Simulation summary

Q: What does r2SCAN give for YCuZn4 (Pmma, #51)?
A: The worst-axis ρ0λ is 22.6 ×10⁻¹⁶ Ω m².

Q: What does HSE06 give for LaP3O9·3H2O (P-6, #174)?
A: The computed Eg is 7.39 eV.

Task: estimate the r2SCAN result for Sc3Ru (Immm).
Answer: formation energy per atom -0.35 eV/atom

Q: What does r²SCAN+U give for Ba2Mn(AsO4)2 (P2_1/c, #14)?
A: The band gap pressure coefficient is 16.8 meV/GPa, the computed dE_g/d ln V is -1.02 eV, the computed dE_g^dir/d ln V is -0.98 eV, the relative change in magnetic moment per unit volumetric strain, (dM/M)/(dV/V) is 0.01 and the bulk modulus is 60.6 GPa.

Q: What does r²SCAN+U+rVV10 give for CuFeICl3 (P1, #1)?
A: The mean atomic volume is 27.0 A^3/atom.

Q: What does r2SCAN give for Ca2Ag4InGa3 (P-4m2)?
A: The unscreened Drude ħω_p is 6.11 eV, the minimum Drude plasma frequency over polarization directions is 5.42 eV, the ħω of the lowest plasmon is 10.96 eV, the −Re(ε)/Im(ε) at a wavelength of 633 nm is 1.4, the solar absorptance αs (opaque) is 25 % and the fraction of daylight transmitted by a 10-nm-thick film is 38 %.

Task: estimate the r2SCAN result for calcium ferrite-type CaAl2O4 (Pnma).
Answer: lattice thermal conductivity κa at 300 K from r2SCAN BTE calculations 10.60 W m⁻¹ K⁻¹, lattice contribution to the thermal conductivity along b at 300 K (Boltzmann transport, r2SCAN meta-GGA) 22.25 W m⁻¹ K⁻¹, phonon thermal conductivity along the c axis at 300 K from r2SCAN Boltzmann transport calculations 9.71 W m⁻¹ K⁻¹, phonon mean free path at 50% cumulative lattice thermal conductivity at 300 K (BTE, r2SCAN) 19.9 nm, average LTC at 300 K excluding isotope scattering, from r2SCAN Boltzmann transport calculations 14.35 W m⁻¹ K⁻¹ and four-phonon scattering fraction for heat-carrying modes at 300 K from the Boltzmann transport equation with r2SCAN 3.3 %

Task: estimate the r²SCAN+rVV10 result for Fm-3m Rh(100) on Pm-3m PbTiO3(100) (remark: this method failed a lab check: work of separation).
Answer: work of separation (WoS) 2.68 J/m2

Task: estimate the r²SCAN+rVV10 result for AsP2 (C2/m, #12).
Answer: formation energy per atom 0.12 eV/atom

Task: estimate the r2SCAN result for LaNiPt2 (R-3m, #166).
Answer: magnetic polarization J 0.073 T and spin polarization at the Fermi level -17 %

Q: What does HSE06+D3 give for BNH5Br (Cmc2_1, #36) (in the BNH5Cl lattice)?
A: The photon energy at which the absorption coefficient reaches 10 μm⁻¹ is 7.298 eV, the reflectance (589 nm) is 6.607 %, the index of refraction n for 589 nm light is 1.692, the k at 589 nm is 0.000, the index of refraction n for 193 nm light is 1.988 and the k at 193 nm is 0.000.

Task: estimate the r²SCAN+rVV10 result for Ag3Br3F (Cmcm, #63).
Answer: computed Eg 0.00 eV

Q: What does r2SCAN give for NdRuGe (P4/nmm, #129)?
A: The Ru-site Vzz is 3.35 ×10²¹ V/m², the ηQ(Ru) is 0.00, the magnitude of CQ(Ru) is 37.3 MHz, the highest-frequency Ru NQR line is 11.2 MHz, the Ge-site Vzz is -0.86 ×10²¹ V/m² and the ηQ(Ge) is 0.00.

Task: estimate the r2SCAN result for Cr2MnPd9 (P4/mmm).
Answer: Fermi-level DOS projected onto Cr 3d orbitals (per eV per Cr atom) 1.51, Fermi-level DOS projected onto Mn 3d orbitals (per eV per Mn atom) 0.18 and Fermi-level DOS projected onto Pd 4d orbitals (per eV per Pd atom) 1.06

Task: estimate the r2SCAN result for Cs2U2W2O13 (P-1, #2).
Answer: computed SOC-corrected minimum direct gap 2.17 eV

Task: estimate the HSE06 result for a complex of carbon incorporated on the aluminum sublattice and lanthanum incorporated on the aluminum sublattice in alpha-Al2O3 (remark: C_Al–La_Al(+3) may not be converged; the host may rearrange around C_Al–La_Al(+3)).
Answer: (2+/3+) charge transition level above the VBM 0.11 eV and (2+/3+) charge transition level below the CBM 8.00 eV

Task: estimate the r2SCAN result for a-CuHf (atomic ratio Cu:Hf = 90:10) (remark: a learned potential made the glass; some cells are partly ordered; this method failed its lab check).
Answer: total thermal conductivity (300 K) 9.08 W m⁻¹ K⁻¹, electronic thermal conductivity κe at T = 300 K 8.35 W m⁻¹ K⁻¹ and vibrational thermal conductivity κ_vib (300 K) 0.74 W m⁻¹ K⁻¹

Task: estimate the r2SCAN result for VMnCoGa (P-43m).
Answer: mean atomic volume 12.3 A^3/atom

Q: What does r²SCAN+rVV10 give for amorphous Al63Sr21K16 oxide (remark: a learned potential made the glass)?
A: The cv (harmonic, 500 K) is 0.784 J/(g K) and the cv (harmonic, 600 K) is 0.817 J/(g K).

Q: What does r²SCAN+rVV10 with dielectric-dependent hybrid r²SCAN band edges give for a film of InP(110) [F-43m] on CuAlTe2(110) [I-42d]?
A: The hole barrier from InP into CuAlTe2 is -0.49 eV.

Task: estimate the r2SCAN result for HfTi2Ni4Sb4 (I-42m, #121).
Answer: energy above the ground-state hull 6 meV per atom, crystal binding energy relative to isolated atoms 4.68 eV/atom, density ρ 8.00 g/cc and E_form (SOC) -0.634 eV/atom

Task: estimate the r2SCAN result for wurtzite-derived Zn3WN4.
Answer: average QTAIM atomic volume of Zn 10.6 Å3, average QTAIM atomic volume of W 11.6 Å3 and average QTAIM atomic volume of N 13.5 Å3

Q: What does PBEsol give for Cu2GeO3 (Cc, #9)?
A: The lowest optical-branch frequency at the BZ center (negative for an imaginary mode) is 61.35 1/cm.

Task: estimate the PBEsol+DMFT result for Rh4Sn7Pb (P-43m).
Answer: long-time d-shell moment in the paramagnet (maximum over sites) 0.021 Bohr magnetons, instantaneous d-shell moment (maximum over sites) 1.109 Bohr magnetons and quasiparticle mass enhancement 1.030

Task: estimate the r²SCAN+rVV10 result for MnSbSe4 (C2/m).
Answer: Mn root mean square displacement (1D RMSD) at 0 K 0.043 Å, Sb root mean square displacement (1D RMSD) at 0 K 0.039 Å and Se root mean square displacement (1D RMSD) at 0 K 0.044 Å

Task: estimate the r2SCAN result for ZrV2Al5 (I4/mmm, #139).
Answer: average QTAIM atomic volume of Zr 16.4 Å3, average QTAIM atomic volume of V 13.9 Å3 and average QTAIM atomic volume of Al 16.3 Å3

Q: What does r2SCAN give for ZnInGaSe2S2 (C2) (at 300 K)?
A: The lattice thermal conductivity along the a axis within a single 100 nm grain is 3.1 W m⁻¹ K⁻¹, the intragranular κ_lat along the b axis (grain size 100 nm) is 4.4 W m⁻¹ K⁻¹ and the lattice thermal conductivity along the c axis within a single 100 nm grain is 3.3 W m⁻¹ K⁻¹.

Task: estimate the r²SCAN with HSE06 band edges result for S vacancy in CdZnS2 (Pmc21) (site 2a at 0 0.18 0.39, in the growth that favours it most) (remark: further charges may be stable).
Answer: formation energy in the +2 charge state with the Fermi level at the valence band maximum -1.00 eV, formation energy in the +1 charge state with the Fermi level at the valence band maximum 0.59 eV and formation energy in the 0 charge state with the Fermi level at the valence band maximum 1.52 eV

Q: What does r2SCAN give for Yb2Fe3Si5 (P4/mnc)?
A: The Fermi-level DOS projected onto Yb 5d orbitals (per eV per Yb atom) is 0.29, the Fermi-level DOS projected onto Yb 4f orbitals (per eV per Yb atom) is 0.92, the Fermi-level DOS projected onto Fe 3d orbitals (per eV per Fe atom) is 0.78 and the Fermi-level DOS projected onto Si 3p orbitals (per eV per Si atom) is 0.13.

Task: estimate the HSE06 result for CuRhS2 (R-3m, #166).
Answer: computed Eg 1.66 eV

Task: estimate the r2SCAN result for CrFe2Pd9 (P4/mmm).
Answer: formation energy per atom -0.14 eV/atom

Q: What does rev-vdW-DF2 give for SiGe8C7 (P3m1)?
A: The mean density of states in a window of roughly ±0.4 eV centred on EF is 0.224 states/eV per atom.